Calculations on the interface between MgMn and a-Al2O3 with r2SCAN (remark: a learned potential made the glass; this method failed a lab check: effective work function on HfO₂) yield an effective work function of 3.355 eV.

With r2SCAN, we obtain for the interface between BaCr and a-Al2O3 (remark: a learned potential made the glass; this method failed a lab check: effective work function on HfO₂) an effective work function of 3.362 eV.

Calculations on the interface between Co3Rh and a-SiO2 with r2SCAN (remark: a learned potential made the glass) yield an effective work function of 4.327 eV, a work function of the parted electrode of 4.459 eV and a unrelaxed work of separation of 0.941 J/m².

With r2SCAN, we obtain for the interface between Ta3Mo and a-ZrO2 (remark: a learned potential made the glass; this method failed a lab check: effective work function on HfO₂) an effective work function of 4.00 eV.

Calculations on largely disordered Ba3Lu on amorphous ZrO2 with 4.5 O/nm² between them with r2SCAN (remark: a learned potential made the glass; this method failed its lab check) yield an effective work function of 3.462 eV.

Calculations on the interface between Rh and a-ZrO2 with r2SCAN (remark: a learned potential made the glass; this method failed a lab check: effective work function on HfO₂) yield an effective work function of 4.76 eV.

With r2SCAN, we obtain for the interface between largely disordered PtY and a-HfO2 (remark: a learned potential made the glass; this method failed its lab check) an effective work function of 3.437 eV.

With r2SCAN, we obtain for the interface between CaRe and a-Al2O3 (remark: a learned potential made the glass; this method failed a lab check: effective work function on HfO₂) an effective work function of 3.266 eV.

Calculations on the interface between Pt3Al and a-Al2O3 with r2SCAN (remark: a learned potential made the glass; this method failed a lab check: effective work function on HfO₂) yield an effective work function of 5.00 eV.

Calculations on the interface between crystalline Au3W and a-Al2O3, with 2 O/nm² at the interface with r2SCAN (remark: a learned potential made the glass; this method failed its lab check) yield an effective work function of 5.217 eV.

Calculations on Cu3Mo on amorphous SiO2 with r2SCAN (remark: a learned potential made the glass) yield an effective work function of 3.957 eV, a work function of the parted electrode of 4.209 eV and a unrelaxed work of separation of 0.459 J/m².

Calculations on W3Ir on amorphous SiO2 with r2SCAN (remark: a learned potential made the glass) yield an effective work function of 4.34 eV, a work function of the parted electrode of 4.51 eV and a unrelaxed work of separation of 1.44 J/m².